First-principles data

| crystal | space group | case | functional | remark | result | lab value |
|---|---|---|---|---|---|---|
| ZrGeO4 | I41/a | Ge on Zr's site, in the growth that favours it most | r2SCAN with HSE06 band edges | further charges may be stable | defect formation energy of the +2 charge state for E<sub>F</sub> at the valence band edge 0.62 eV; defect formation energy of the 0 charge state for E<sub>F</sub> at the valence band edge 2.49 eV; defect formation energy of the -1 charge state for E<sub>F</sub> at the valence band edge 6.45 eV; defect formation energy of the -2 charge state for E<sub>F</sub> at the valence band edge 9.94 eV | - |
| Li2PbSnS2Se2 | P2 | P2 order with 44% unlike pairs | PBEsol | - | V/N 23 Å³ per atom | - |
| Tl2UF7 | C2/c | - | r2SCAN+U shifted to the HSE06 gap | - | photon energy hν at the 1 per micron onset of direct absorption 3.67 eV; calculated optical absorption onset relative to E<sub>g</sub> 0.01 eV; photon energy hν at the 10 per micron onset of direct absorption 4.68 eV; α<sub>dir</sub>(589 nm) 0.00 per μm; maximum theoretical PV efficiency for a 0.5-micrometer-thick absorber (direct absorption only) 0.2 % | - |
| trigonal tellurium | - | substitutional F impurity | HSE06 | - | lattice relaxation energy for electron capture by the 0 charge state 0.26 eV; ⟨ħω⟩ (e⁻ capture, initial q = 0) 11 meV; lower bound on the Huang–Rhys factor S for electron capture in charge state 0 23.0 | - |
| Ni<sub>3</sub>PoO<sub>6</sub> | No. 146 | - | r2SCAN+U | - | m<sub>h</sub> (∥ ab) 3.8 m_0; effective mass of holes in the c direction 3.5 m_0 | - |
| La<sub>2</sub>NiZn | No. 11 | - | r2SCAN | metallic, and in good metals electrons carry most of the heat | B/G ratio 3.52; longitudinal speed of sound 2.80 km/s; shear wave velocity 1.27 km/s; Debye sound velocity v<sub>D</sub> 1.44 km/s; Debye characteristic temperature 145 K; minimum lattice thermal conductivity 0.34 W/m·K | - |
| TiTa<sub>2</sub>Rh<sub>5</sub> | No. 55 | - | r2SCAN | - | free-carrier plasma energy without interband screening 2.39 eV; smallest principal value of unscreened ħω_p 2.10 eV; lowest-energy plasmon 23.46 eV; percentage of solar radiation absorbed by an opaque slab 44 %; visible light transmission (VLT) through a 10 nm film 17 %; hyperbolic bandwidth 0.00 eV | - |
| Cd<sub>6</sub>ZnTe<sub>7</sub> | No. 160 | neutral Cd on the Te site (site 7 of 7), 42-atom host supercell | PBEsol | - | calculated largest energy gap near the Fermi level 0.580 eV; calculated E<sub>gap</sub> (HOMO-LUMO) 0.000 eV | - |
| TiCuGaAl | Pmmm | - | PET-MAD-S 1.6 (machine-learned potential) | - | bulk modulus B 106 GPa | - |
| AuAsO<sub>2</sub> | No. 5 | - | r2SCAN+rVV10 | - | energy above the convex hull 155 meV atom⁻¹; atomisation energy per atom 3.95 eV atom⁻¹; crystal density 7.34 g cm⁻³; formation energy per atom including spin-orbit coupling -0.795 eV atom⁻¹ | - |
| ScIn<sub>3</sub>S<sub>6</sub> | No. 12 | - | r2SCAN+rVV10 | - | V/N 22 Å³ per atom | - |
| K<sub>2</sub>CuVSe<sub>4</sub> | No. 70 | - | r2SCAN and r2SCAN+rVV10 | - | highest infrared-active longitudinal optical mode frequency 393 cm^-1 | - |
| Ti4Cu3Hg | I4/mmm | - | PBEsol | - | enthalpy of formation 0.0 eV atom⁻¹ | - |
| Ba2Bi2O5 | P21/c | holes | r2SCAN with spin–orbit coupling | - | thermoelectric power at 600 K and a carrier density of 1e+18 cm⁻³ 701 uV/K; thermoelectric power at 600 K and a carrier density of 1e+19 cm⁻³ 504 uV/K; thermoelectric power at 600 K and a carrier density of 1e+20 cm⁻³ 310 uV/K; thermoelectric power at 600 K and a carrier density of 1e+21 cm⁻³ 138 uV/K | - |
| monolayer BiOI on NbC(100) | - | - | r2SCAN+rVV10 | - | ideal work of separation (unrelaxed) 0.459 J m-2; interfacial separation d<sub>int</sub> 3.331 Å; WF of the contact 3.672 eV; shift of the vacuum level caused by the 2D overlayer 0.519 eV | - |
| C<sub>14</sub>H<sub>11</sub>NO | No. 2 | - | r2SCAN+rVV10 shifted to the HSE06 gap | - | long-wavelength refractive index 1.83; high-frequency dielectric constant 3.35; index of refraction at 589 nm 1.89; zero-frequency electronic birefringence Δn(0) 0.341; Δn at 589 nm 0.388; Abbe number 19 | - |
| CsGaBP<sub>2</sub>O<sub>8</sub>(OH) | No. 14 | - | r2SCAN | - | average atomic basin volume of cesium from Bader analysis 34.8 Å3; average atomic basin volume of gallium from Bader analysis 6.7 Å3; average atomic basin volume of hydrogen from Bader analysis 3.1 Å3; average atomic basin volume of boron from Bader analysis 1.1 Å3; average atomic basin volume of phosphorus from Bader analysis 2.8 Å3; average atomic basin volume of oxygen from Bader analysis 15.2 Å3 | - |
| K2LuTlI6 | R3 | - | HISS | - | calculated bandgap energy 4.4 eV | - |
| PbCeCu<sub>2</sub>Cl<sub>8</sub> | No. 2 | - | r2SCAN+rVV10 | - | NN Cu–Cl separation 2.22 Å; NN Ce–Cl separation 2.69 Å; NN Pb–Cl separation 2.85 Å | - |
| SrGaPO | No. 156 | - | r2SCAN | - | wavenumber of the lowest-lying optical phonon at the Brillouin zone centre (negative if imaginary) 107.8 cm^-1; average lattice thermal conductivity at room temperature 9.790 W/m·K; phonon thermal conductivity perpendicular to the c-axis at room temperature 10.73 W/m·K; c-axis lattice thermal conductivity at room temperature 7.918 W/m·K; isotopically pure lattice thermal conductivity κ<sub>pure</sub> at room temperature, averaged over x, y and z 9.906 W/m·K | - |
| SrMg<sub>3</sub>Ga<sub>2</sub> | No. 191 | - | vdW-DF-cx | - | V/N 24 Å³ per atom | - |
| argyrodite Ag<sub>8</sub>SiSe<sub>6</sub> | No. 31 | - | r2SCAN | - | energy above the convex hull 0.0 meV atom⁻¹; atomisation energy per atom 3.10 eV atom⁻¹; crystal density 6.84 g cm⁻³ | Ag8SiSe6 (phase not stated): density = 6.95 g/cm³ (298 K, directly measured, below X-ray density) |
| Rb<sub>3</sub>Ce<sub>3</sub>ThSe<sub>8</sub> | No. 166 | - | r2SCAN+rVV10 | - | average atomic basin volume of rubidium from Bader analysis 29.5 Å3; average atomic basin volume of cerium from Bader analysis 21.7 Å3; average atomic basin volume of thorium from Bader analysis 22.2 Å3; average atomic basin volume of selenium from Bader analysis 41.0 Å3 | - |
| trigonal TiTe<sub>2</sub>(0001)/cubic ScAs(100) junction | - | - | r2SCAN+rVV10 | - | W<sub>sep</sub> 0.45 J m-2; minimum distance across the interface d<sub>min</sub> 3.16 Å; contact potential difference 0.69 eV | - |